Task: estimate the rev-vdW-DF2 result for CdHg2ZnTe4 (I-4, No. 82).
Answer: cell volume 557.1 Å³, number of formula units Z 2 and volume per atom 34.82 Å³

Q: What does MACE-MPA-0 (machine-learned potential) give for CoAg4Cu3 (P3m1, No. 156)?
A: The volume of the unit cell is 120.9 Å³ and the number of formula units Z is 1.

Task: estimate the PBEsol result for Hf2Nb2CN (Cmmm, No. 65).
Answer: unit cell volume 174.5 Å³ and number of atoms in the cell 12

Q: What does r²SCAN give for Fr2Li3Cl5 (C2/m, No. 12)?
A: The volume of the unit cell is 556.1 Å³ and the number of formula units Z is 2.

Task: estimate the r2SCAN+rVV10 result for PbS (Pnma, No. 62).
Answer: volume of the conventional unit cell (Z = 4) 209.5 Å³ and volume per atom 26.19 Å³

Task: estimate the PET-OMAD-S (machine-learned potential) result for Al5NAs3Sb (Cm).
Answer: unit cell volume 413.3 Å³ and number of formula units Z 2

Task: estimate the PBEsol result for cubic Mg2Ge.
Answer: cell volume 258.2 Å³ and number of formula units Z 4

Task: estimate the PBEsol result for HfCoAl2 (Cmcm, No. 63).
Answer: volume of the conventional unit cell 241.7 Å³, number of atoms in the cell 16 and volume per atom 15.11 Å³